Task: estimate the r2SCAN meta-GGA result for tetragonal Pd₉ScLa₂ (P4/mmm, tetragonal).
Answer: interband imaginary permittivity ε″ at 0.5 eV 16, interband imaginary permittivity ε″ at 0.75 eV 3.4, interband imaginary permittivity ε″ at 1 eV 1.6, interband imaginary permittivity ε″ at 1.25 eV 1.7, interband imaginary permittivity ε″ at 1.5 eV 5.4 and interband imaginary permittivity ε″ at 2 eV 21

Q: What does r2SCAN meta-GGA give for NiIr5Ga6 (P2/m)?
A: The interband imaginary permittivity ε″ at 3 eV is 12 and the interband imaginary permittivity ε″ at 5 eV is 7.4.

Task: estimate the r2SCAN meta-GGA result for tetragonal GaCuV₂ (P4/mmm, tetragonal).
Answer: interband imaginary permittivity ε″ at 3 eV 20 and interband imaginary permittivity ε″ at 5 eV 9.9

Task: estimate the r2SCAN meta-GGA result for rhombohedral ScLaS₂ (R3m, rhombohedral).
Answer: interband imaginary permittivity ε″ at 3 eV 2.2 and interband imaginary permittivity ε″ at 5 eV 6.9

Task: estimate the r2SCAN meta-GGA result for tetragonal CoFe₂Cr (P4/mmm, tetragonal).
Answer: interband imaginary permittivity ε″ at 0.5 eV 14, interband imaginary permittivity ε″ at 0.75 eV 16, interband imaginary permittivity ε″ at 1 eV 15, interband imaginary permittivity ε″ at 1.25 eV 30, interband imaginary permittivity ε″ at 1.5 eV 46 and interband imaginary permittivity ε″ at 2 eV 41

Q: What does r2SCAN meta-GGA give for CoNiCuGe (F-43m)?
A: The interband imaginary permittivity ε″ at 0.5 eV is 25, the interband imaginary permittivity ε″ at 0.75 eV is 23, the interband imaginary permittivity ε″ at 1 eV is 30, the interband imaginary permittivity ε″ at 1.25 eV is 34, the interband imaginary permittivity ε″ at 1.5 eV is 29 and the interband imaginary permittivity ε″ at 2 eV is 14.

Task: estimate the r2SCAN meta-GGA result for Sr6Pt2Ag (P-31m).
Answer: interband imaginary permittivity ε″ at 3 eV 3.4 and interband imaginary permittivity ε″ at 5 eV 2.6

Task: estimate the r2SCAN meta-GGA result for La2Rh4Sn3 (Cmce).
Answer: interband imaginary permittivity ε″ at 0.5 eV 61, interband imaginary permittivity ε″ at 0.75 eV 52, interband imaginary permittivity ε″ at 1 eV 36, interband imaginary permittivity ε″ at 1.25 eV 27, interband imaginary permittivity ε″ at 1.5 eV 20 and interband imaginary permittivity ε″ at 2 eV 20